* Hf2C (Fd-3m): PET-OMAD-S (machine-learned potential) lowest optical phonon frequency at Γ (imaginary shown as negative) 111.4 cm⁻¹, mean linear thermal expansivity at 300 K 6.075 ppm/°C, Grüneisen constant γ at 300 K 1.153, isobaric heat capacity C$_p$ at T = 300 K 62.55 J/(mol K), standard entropy at 298.15 K 84.03 J/(mol K)
* TlNiCrS$_3$ (P2$_1$/m): DFT (r2SCAN) energy above the convex hull 59 meV per atom, energy of cohesion 3.86 eV per atom, Fermi-level density of states 0.22 per eV per atom, Sommerfeld parameter γ from the bare DOS at E$_F$ 3.06 mJ/(mol K²), mass density 5.52 g/cc, formation energy with SOC -0.652 eV per atom